- AgBaBiSr in F-43m: r2SCAN lowest optical phonon frequency at Γ (imaginary shown as negative) 52.66 cm⁻¹, isotropically averaged linear thermal expansion coefficient (TEC) at room temperature 19.64 ppm/°C, thermodynamic Grüneisen parameter γ_th at room temperature 1.581, C_P(T = 300 K) 101.52 J/(mol K), entropy at 298.15 K 216.96 J/(mol K)
- GeSiTa in P4/nmm: PET-OMAD-S (machine-learned potential) lowest optical phonon frequency at Γ (imaginary shown as negative) 101.3 cm⁻¹, isotropically averaged linear thermal expansion coefficient (TEC) at room temperature 8.181 ppm/°C, thermodynamic Grüneisen parameter γ_th at room temperature 1.655, C_P(T = 300 K) 68.31 J/(mol K), entropy at 298.15 K 84.99 J/(mol K)
- Ba2O6RhV in Fm-3m: r2SCAN lowest optical phonon frequency at Γ (imaginary shown as negative) 134.3 cm⁻¹, isotropically averaged linear thermal expansion coefficient (TEC) at room temperature 10.14 ppm/°C, thermodynamic Grüneisen parameter γ_th at room temperature 2.023, C_P(T = 300 K) 205.9 J/(mol K), entropy at 298.15 K 210.8 J/(mol K)
- Mg2O3Sr in P-3m1: PET-OMAD-S (machine-learned potential) lowest optical phonon frequency at Γ (imaginary shown as negative) 129.0 cm⁻¹, isotropically averaged linear thermal expansion coefficient (TEC) at room temperature 12.67 ppm/°C, in-plane (⊥ c) coefficient of linear thermal expansion at room temperature 7.105 ppm/°C, linear thermal expansion coefficient parallel to the c axis at room temperature 23.80 ppm/°C, thermodynamic Grüneisen parameter γ_th at room temperature 1.632, C_P(T = 300 K) 125.76 J/(mol K)